Calculated properties

Calculations on ordered CuGaTe0.5S1.5 (space group C2) with r²SCAN yield a vibrational entropy (50 K) of 15.2 J/(mol K), a vibrational entropy (100 K) of 44.8 J/(mol K), a vibrational entropy (200 K) of 94.4 J/(mol K), a vibrational entropy (298 K) of 129.2 J/(mol K), a vibrational entropy (600 K) of 196.0 J/(mol K) and a vibrational entropy (1000 K) of 246.4 J/(mol K).
With r²SCAN, we obtain for ZnScRhO4 (space group Imma) a vibrational entropy (50 K) of 5.6 J/(mol K), a vibrational entropy (100 K) of 26.6 J/(mol K), a vibrational entropy (200 K) of 77.0 J/(mol K), a vibrational entropy (298 K) of 123.9 J/(mol K), a vibrational entropy (600 K) of 228.2 J/(mol K) and a vibrational entropy (1000 K) of 313.6 J/(mol K).
With r²SCAN, we obtain for CaScRuO6 (space group P-31c) a vibrational entropy (50 K) of 12.6 J/(mol K), a vibrational entropy (100 K) of 44.1 J/(mol K), a vibrational entropy (200 K) of 115.2 J/(mol K), a vibrational entropy (298 K) of 177.3 J/(mol K), a vibrational entropy (600 K) of 313.2 J/(mol K) and a vibrational entropy (1000 K) of 423.0 J/(mol K).
Calculations on SrHgGeSe4 (space group Ama2) with r²SCAN+rVV10 yield a vibrational entropy (50 K) of 58.8 J/(mol K), a vibrational entropy (100 K) of 131.6 J/(mol K), a vibrational entropy (200 K) of 233.1 J/(mol K), a vibrational entropy (298 K) of 298.9 J/(mol K), a vibrational entropy (600 K) of 417.9 J/(mol K) and a vibrational entropy (1000 K) of 506.8 J/(mol K).